First-principles data

[rev-vdW-DF2] ZrTaS2Te2 (P3m1): conventional cell volume = 145.4 Å³, number of atoms in the cell = 6, volume per atom = 24.24 Å³
[r2SCAN] monoclinic ordered CsK1.5Na0.5H2Cl (C2): unit cell volume = 732.4 Å³, number of atoms in the cell = 24
[PET-MAD-S 1.6 (machine-learned potential)] monoclinic YScSn2 (Pm): conventional cell volume = 103.5 Å³, number of formula units Z = 1, volume per atom = 25.87 Å³
[PBEsol] monoclinic MgSc2In (C2/m): unit cell volume = 174.2 Å³, number of atoms in the cell = 8
[r2SCAN] orthorhombic Cs2YbBrCl3 (Cmme): volume of the conventional unit cell (Z = 4) = 1030 Å³
[PBE] Ti2Co2SnSb (I-42d): conventional cell volume (Z = 4) = 415.4 Å³
[PBE] monoclinic TaTiMo2 (P2/m): unit cell volume (4 atoms) = 65.86 Å³
[LDA] tetragonal MgCu2GeSe4 (I-42m): unit cell volume = 347.2 Å³, number of atoms in the cell = 16, volume per atom = 21.70 Å³
[SevenNet-l3i5 (machine-learned potential)] trigonal Ca2SeF2 (P-3m1): volume of the unit cell = 95.56 Å³, number of atoms in the cell = 5
[HSE06+D3] tetragonal Pb2HgBr2F2 (I4/mmm): conventional cell volume (14 atoms) = 338.7 Å³, volume per atom = 24.19 Å³
[LDA] V2Al (I4/mmm): conventional cell volume (6 atoms) = 80.91 Å³, volume per atom = 13.48 Å³
[r2SCAN] hexagonal Rh6ZnAs4 (P-6m2): conventional cell volume = 164.9 Å³, number of atoms in the cell = 11
[PBEsol] rhombohedral Y2CSe (R3m): unit cell volume (hexagonal axes) = 235.6 Å³, number of formula units Z = 3
[PBEsol] orthorhombic Sc3GeS2 (Immm): cell volume = 217.6 Å³, number of atoms in the cell = 12, volume per atom = 18.13 Å³
[r2SCAN] trigonal HfSi3C4 (P3m1): unit cell volume (8 atoms) = 93.16 Å³, volume per atom = 11.65 Å³
[r2SCAN] Ba2MgSeO6 (Fm-3m): volume of the conventional unit cell (Z = 4) = 505.9 Å³
[r2SCAN+U] Ga2Cr3O8 (P1): cell volume (13 atoms) = 126.8 Å³
[PBE+U] hexagonal Cs2RbNi3F9 (P63/mmc): unit cell volume = 465.3 Å³, number of atoms in the cell = 30
[r2SCAN+rVV10] monoclinic InSbI4 (C2/m): volume of the unit cell = 500.0 Å³, number of atoms in the cell = 12
[HSE06] IrAl2 (P-62m): cell volume V = 129.4 Å³, number of formula units Z = 3
[PBEsol] monoclinic ZrTi2V6 (C2/m): cell volume (Z = 2) = 263.5 Å³
[PBEsol] tetragonal ordered ZrSi0.5Ge0.5O4 (I-4m2): unit cell volume (24 atoms) = 272.8 Å³
[PBEsol] Sr3Ru2O7 (I4/mmm): conventional cell volume (Z = 2) = 309.1 Å³, volume per atom = 12.88 Å³
[PET-OMAD-S (machine-learned potential)] tetragonal MgCu2SiTe4 (I-42m): volume of the unit cell = 437.3 Å³, number of formula units Z = 2
[r2SCAN+rVV10+SOC] double perovskite Ba2CdWO6: unit cell volume = 577.9 Å³, number of atoms in the cell = 40
[LDA] monoclinic In4As3Sb (Cm): volume of the conventional unit cell = 468.2 Å³, number of formula units Z = 2
[AM05] trigonal Ag2Sn3 (P-3m1): cell volume = 118.7 Å³, number of atoms in the cell = 5, volume per atom = 23.75 Å³
[r2SCAN+rVV10] Tl2MoSe4 (Pnma): unit cell volume (28 atoms) = 839.2 Å³, volume per atom = 29.97 Å³
[r2SCAN] monoclinic YBi7V24O72 (C2): conventional cell volume (208 atoms) = 3168 Å³
[LDA] orthorhombic InAlPAs (P2221): volume of the unit cell = 187.0 Å³, number of formula units Z = 2, volume per atom = 23.38 Å³
[r2SCAN+rVV10] TaMoSe4 (Pmmn): conventional cell volume (12 atoms) = 258.1 Å³, volume per atom = 21.51 Å³
[r2SCAN] rhombohedral Nb4Mo (R-3m): conventional cell volume (hexagonal axes) = 261.7 Å³, number of formula units Z = 3, volume per atom = 17.45 Å³